First-principles data

| formula | symmetry | case | theory | remark | result |
|---|---|---|---|---|---|
| Ca3Pd2Si4 | C2/m | - | r²SCAN | - | average Ca Bader charge 1.37 e; average Pd Bader charge -1.02 e; average Si Bader charge -0.52 e |
| MgIr3In2 | P4/mmm | - | r²SCAN | - | real part of the dielectric function at 633 nm -1.9; imaginary part of the dielectric function at 633 nm 18 |
| Ba3Zn3Bi | P63/m | - | r²SCAN | - | imaginary part of the dielectric constant due to interband transitions at 3 eV 9.1; imaginary part of the dielectric constant due to interband transitions at 5 eV 4.7 |
| C | Fd-3m | Mg on C's site next to interstitial C | HSE06 | Mg_C–C_i(+2) has rearranged away from the named sites | net magnetic moment of the defect with charge +2 0 μB |
| monolayer WSi2N4 on Pb(111) | - | - | r2SCAN+rVV10 | - | unrelaxed W_sep 0.315 J m⁻²; vertical distance between the monolayer and the surface 3.58 angstrom; contact work function 3.80 eV; change in E_vac after adding the 2D layer -0.300 eV |
| LaNiB3O7 | Cmme | - | r2SCAN+U | - | mean Bader basin volume V_Bader of La 17.8 Å³; mean Bader basin volume V_Bader of Ni 8.8 Å³; mean Bader basin volume V_Bader of B 1.2 Å³; mean Bader basin volume V_Bader of O 11.3 Å³ |
| MgHf2ZrN | P4/mmm | - | r²SCAN | - | average Mg Bader charge 1.47 e; average Hf Bader charge 0.15 e; average Zr Bader charge 0.53 e; average N Bader charge -2.29 e |
| K3Ce2InS6 | C2/m | - | r2SCAN+rVV10 | - | ΔE_hull 44 meV atom⁻¹; cohesive energy (E_coh) 4.49 eV per atom; theoretical density 3.66 g/cm³ |
| Zr2B3 | Cmcm | -1% uniaxial strain along [001] | vdW-DF2 | - | computed VBM–CBM gap 0.00 eV |
| CaNiPd4 | P-6m2 | - | r²SCAN | - | shear elastic modulus 48 GPa; modulus of elasticity in tension 128 GPa |
| calcium gallate | Pna21 | - | r2SCAN with spin–orbit coupling | - | r2SCAN-calculated gap including spin-orbit effects 3.77 eV |
| Pb4HgS5 | I4 | - | HSE06 | - | m_e* 0.22 m0 |
| Sr3BiN(110) covered by TiRu(110) | - | - | r2SCAN+rVV10 | this method failed a lab check: work of separation | W_sep 1.10 J m⁻² |
| Rb3MnCl6 | P21/c | - | r2SCAN+U+rVV10 shifted to the HSE06 gap | - | refractive index for 589 nm light polarised parallel to the b-axis 1.69; 589 nm refractive index for polarization 3° off the c-axis 1.76; index of refraction at 589 nm approximately perpendicular to the bc-plane 1.80 |
| Fe5MnSi2 | P-4m2 | - | PBEsol | - | cell volume per atom 10.5 Å3/atom |
| Ba2PmPaS6 | P21/c | - | r2SCAN+rVV10 | - | minimum Pa–S interatomic distance 2.62 angstrom; minimum Pm–S interatomic distance 2.77 angstrom; minimum Ba–S interatomic distance 3.14 angstrom |